Within rigid-ion Morse (force field), Gd2Si2O7 (C2/m) (+0.75% biaxial strain in the (100) plane) (remark: without LO-TO splitting) is found to have an ω_max(Γ) of 975 1/cm. Within rVV10, ordered BiSbS1.5Te1.5 (#166) ([1-100], [0001] shear strain component = +4.5%) (remark: without LO-TO splitting) is found to have an ω_max(Γ) of 230 1/cm.